Simulation summary

| Crystal | Symmetry | System | Functional | Result |
|---|---|---|---|---|
| AgCa3SbO6 | R-3c | element: Sb | a learned potential, harmonic, on a structure that the potential relaxed and DFT didn't | upper-to-lower edge frequency ratio of the lowest phonon band gap (machine-learning potential, 1 if no gap) 1.01; zero-point vibrational energy (ZPVE) from a machine-learning interatomic potential 57.4 meV atom⁻¹; S$_{vib}$ (298 K, MLIP) 249 J/(mol K); antimony phonon band centre from a machine-learned interatomic potential 245 1/cm; √⟨u²⟩ per Cartesian direction for Sb at T = 298 K (machine-learned force field) 0.059 Å |
| KSrTaO$_4$ | No. 107 | - | a learned potential, harmonic, on a structure that the potential relaxed and DFT didn't | upper-to-lower edge frequency ratio of the lowest phonon band gap (machine-learning potential, 1 if no gap) 1.15; zero-point vibrational energy (ZPVE) from a machine-learning interatomic potential 55.2 meV atom⁻¹; S$_{vib}$ (298 K, MLIP) 173.6 J/(mol K) |
| RbCu3Se2 | R-3m | element: Cu | PET-OMAD, harmonic (on a structure that the potential relaxed and DFT didn't) | upper-to-lower edge frequency ratio of the lowest phonon band gap (machine-learning potential, 1 if no gap) 1.04; zero-point vibrational energy (ZPVE) from a machine-learning interatomic potential 24.3 meV atom⁻¹; S$_{vib}$ (298 K, MLIP) 254.4 J/(mol K); harmonic heat capacity at 298 K by a learned potential 142.8 J/(mol K); copper phonon band centre from a machine-learned interatomic potential 140 1/cm; √⟨u²⟩ per Cartesian direction for Cu at T = 298 K (machine-learned force field) 0.146 Å |
| CaTa3H6 | P-4m2 | element: H | PET-MAD, harmonic (on a structure that the potential relaxed and DFT didn't) | upper-to-lower edge frequency ratio of the lowest phonon band gap (machine-learning potential, 1 if no gap) 3.61; zero-point vibrational energy (ZPVE) from a machine-learning interatomic potential 151.5 meV atom⁻¹; S$_{vib}$ (298 K, MLIP) 152 J/(mol K); harmonic heat capacity at 298 K by a learned potential 109 J/(mol K); hydrogen phonon band centre from a machine-learned interatomic potential 1259 1/cm |
| Pd$_8$Pt$_{11}$Zn$_5$ | No. 123 | - | a learned potential, harmonic, on a structure that the potential relaxed and DFT didn't | upper-to-lower edge frequency ratio of the lowest phonon band gap (machine-learning potential, 1 if no gap) 1; zero-point vibrational energy (ZPVE) from a machine-learning interatomic potential 25.9 meV atom⁻¹; S$_{vib}$ (298 K, MLIP) 888 J/(mol K) |
| NbP$_5$O$_{15}$ | No. 1 | - | a learned potential, harmonic, on a structure that the potential relaxed and DFT didn't | upper-to-lower edge frequency ratio of the lowest phonon band gap (machine-learning potential, 1 if no gap) 1.08; zero-point vibrational energy (ZPVE) from a machine-learning interatomic potential 102.8 meV atom⁻¹; S$_{vib}$ (298 K, MLIP) 313 J/(mol K) |
| Ca$_3$CdCr$_8$O$_{16}$ | No. 115 | - | a learned potential, harmonic, on a structure that the potential relaxed and DFT didn't | upper-to-lower edge frequency ratio of the lowest phonon band gap (machine-learning potential, 1 if no gap) 1; zero-point vibrational energy (ZPVE) from a machine-learning interatomic potential 72.6 meV atom⁻¹; S$_{vib}$ (298 K, MLIP) 445 J/(mol K) |
| TlCaI$_3$ | No. 161 | - | a learned potential, harmonic, on a structure that the potential relaxed and DFT didn't | upper-to-lower edge frequency ratio of the lowest phonon band gap (machine-learning potential, 1 if no gap) 1.47; zero-point vibrational energy (ZPVE) from a machine-learning interatomic potential 14.6 meV atom⁻¹; S$_{vib}$ (298 K, MLIP) 279.0 J/(mol K) |